Calculated properties

crystal, space group, functional, result
K₂Hf(BO₃)₂, "P2₁/m, no. 11", r2SCAN, conventional cell volume 302.5 Å³; number of atoms in the cell 22
Mg₃PbF₈, "Pm3̄m, no. 221", PBEsol+D3, conventional cell volume (Z = 1) 142.8 Å³; volume per atom 11.90 Å³
LuTiO3, R-3, r2SCAN, conventional cell volume (hexagonal axes) 360.9 Å³; number of atoms in the cell 30
Sc₃In₃GaN₇, "R3m, no. 160", PBEsol, conventional cell volume (hexagonal axes) 483.0 Å³; number of atoms in the cell 42
Pd₇Pb, "Fm3̄m, no. 225", CHGNet 0.3.0 (machine-learned potential), conventional cell volume 522.3 Å³; number of atoms in the cell 32; volume per atom 16.32 Å³
CuGa₂Se₃Br, "Cm, no. 8", r2SCAN+rVV10, conventional cell volume (Z = 2) 336.8 Å³
SnGe₅N₈, "Pm, no. 6", HSE06, conventional cell volume 181.5 Å³; number of formula units Z 1
NbN, "P6₃mc, no. 186", revPBE, conventional cell volume (Z = 2) 53.62 Å³
AgGa₂AsTe₂, "I4̄m2, no. 119", PET-OMat-S (machine-learned potential), conventional cell volume 347.9 Å³; number of atoms in the cell 12
Nb₂TaRu₃, "P4/mmm, no. 123", vdW-DF-cx, conventional cell volume 93.52 Å³; number of formula units Z 1
RuIn₃, "P4₂/mnm, no. 136", revTPSS, conventional cell volume 350.9 Å³; number of atoms in the cell 16
Pd2AuAg2In2, C2/m, PBEsol, conventional cell volume (14 atoms) 241.6 Å³; volume per atom 17.26 Å³